Computed values

Nd2Ir3Ge5 (Ibam) | r²SCAN | CIE L* 71 | CIELAB a* (+ red, − green) 1 | CIE 1976 b* coordinate 0.00 | chroma C* 1
Ba3Ir2Ga4 (C2/m) | r²SCAN | CIE L* 73 | CIELAB a* (+ red, − green) 1 | CIE 1976 b* coordinate -2 | chroma C* 2
ScCu4Au (F-43m) | r²SCAN | CIE L* 79 | CIELAB a* (+ red, − green) -1 | CIE 1976 b* coordinate 0.00 | chroma C* 1
CaAu2Ge (Cmcm) | r²SCAN | CIE L* 75 | CIELAB a* (+ red, − green) -2 | CIE 1976 b* coordinate -6 | chroma C* 7
La4Y3ScTe8 (R-3m) | r2SCAN+rVV10 | CIE L* 52 | CIELAB a* (+ red, − green) 17 | CIE 1976 b* coordinate 16 | chroma C* 24
La2Al2Se (R-3m) | r2SCAN+rVV10 | CIE L* 73 | CIELAB a* (+ red, − green) 3 | CIE 1976 b* coordinate 6 | chroma C* 7
Y4Zn3Sn (R-3m) | r²SCAN | CIE L* 78 | CIELAB a* (+ red, − green) 2 | CIE 1976 b* coordinate 2 | chroma C* 3
PtGa (Pnma) | r²SCAN | CIE L* 77 | CIELAB a* (+ red, − green) 1 | CIE 1976 b* coordinate 0.00 | chroma C* 1
Ca2Y4Sb3N2 (I4/mmm) | r2SCAN+rVV10 | CIE L* 62 | CIELAB a* (+ red, − green) 2 | CIE 1976 b* coordinate -3 | chroma C* 3
MgCu2Al (P63/mmc) | r²SCAN | CIE L* 87 | CIELAB a* (+ red, − green) -8 | CIE 1976 b* coordinate 8 | chroma C* 11
EuC10 (Im-3) | r²SCAN | CIE L* 73 | CIELAB a* (+ red, − green) 0.00 | CIE 1976 b* coordinate 9 | chroma C* 9
Y5Ge3O (P63/mcm) | r²SCAN | CIE L* 70 | CIELAB a* (+ red, − green) -1 | CIE 1976 b* coordinate -2 | chroma C* 2
Ti2Cu3Al (P63/mmc) | r²SCAN | CIE L* 80 | CIELAB a* (+ red, − green) -2 | CIE 1976 b* coordinate 2 | chroma C* 3
Nb4AlB (P4/mcc) | r²SCAN | CIE L* 81 | CIELAB a* (+ red, − green) 0.00 | CIE 1976 b* coordinate 2 | chroma C* 2
HfTiPdCu (P4mm) | r²SCAN | CIE L* 80 | CIELAB a* (+ red, − green) -6 | CIE 1976 b* coordinate 2 | chroma C* 6
VCr4Mn5 (P4/mmm) | r²SCAN | CIE L* 70 | CIELAB a* (+ red, − green) 2 | CIE 1976 b* coordinate -1 | chroma C* 2